Simulation summary

- AcCl2F (space group P6_3/mmc): r2SCAN+rVV10 exfoliation energy 12.2 meV Å⁻²